First-principles data

1. CeCm3(PO4)4 (Cm, No. 8): hybrid DFT (HSE06) computed energy band gap 4.50 eV
2. Mg4CdS5 (R3m), on the lattice of Mg4CdSe5: DFT (r2SCAN) computed energy band gap 2.42 eV
3. Sr6Bi2PN (P2_1/c, No. 14): hybrid DFT (HSE06) computed energy band gap 1.06 eV
4. BaCd(SO4)2 (C2/m, No. 12): DFT (r2SCAN) computed energy band gap 5.13 eV
5. LaY4Cu (P4/mmm): DFT (PBEsol) computed energy band gap 0.00 eV
6. CuFe2IO6 (R3, No. 146): hybrid DFT (HSE06) computed energy band gap 2.30 eV
7. Y2OTe2 (C2/m, No. 12): hybrid DFT (HSE06) computed energy band gap 0.79 eV
8. BaCa3Ge8 (R32, No. 155), uniaxial strain ∥ [0001]: -4.5%: DFT (r2SCAN) computed energy band gap 0.00 eV
9. Zr2Ni3PtSi4 (P-4m2): hybrid DFT (HSE06) computed energy band gap 0.00 eV
10. La2Pt3Si (Pmm2, No. 25): hybrid DFT (HSE06) computed energy band gap 0.00 eV
11. CuY3N (Pm-3m, No. 221): hybrid DFT (HSE06) computed energy band gap 0.00 eV
12. ZrVSi (P4/nmm), on the lattice of NbVSi: HSE12 computed energy band gap 0.00 eV
13. Zn4InAs3 (R-3m, No. 166): hybrid DFT (HSE06) computed energy band gap 0.00 eV
14. Ti2HfZn (I4/mmm, No. 139), at the lattice parameters of Ti2NbZn: DFT (PBEsol) computed energy band gap 0.00 eV
15. IrBrCl2 (C2/m, No. 12): hybrid DFT (HSE06) computed energy band gap 2.96 eV
16. MgHg3S2Se2 (Fmm2): hybrid DFT (HSE06) computed energy band gap 1.00 eV